## Y4PtCu3 [Pmm2]
hybrid DFT (HSE06) results
unit cell volume (Z = 1): 176.9 Å³

## BaSrZnTeO6 [F-43m]
r²SCAN0+SOC results
cell volume: 512.4 Å³
number of formula units Z: 4
volume per atom: 12.81 Å³

## CrF3 [No. 167]
DFT (PBEsol) results
unit cell volume (hexagonal axes): 281.8 Å³
number of atoms in the cell: 24

## ordered HgS0.5Se0.5 [No. 156]
MACE-MPA-0 (machine-learned potential) results
cell volume: 116.3 Å³
number of atoms in the cell: 4

## IrO2 [P42/mnm]
PET-MAD-S 1.6 (machine-learned potential) results
unit cell volume: 63.86 Å³
number of atoms in the cell: 6

## fcc Ni
DFT (PBE) results
unit cell volume: 43.14 Å³
number of atoms in the cell: 4

## CuIrMoV [No. 47]
r²SCAN+SOC results
unit cell volume: 54.12 Å³
number of formula units Z: 1
volume per atom: 13.53 Å³

## diamond cubic Si
DFT (PBE) results
cell volume: 163.5 Å³
number of atoms in the cell: 8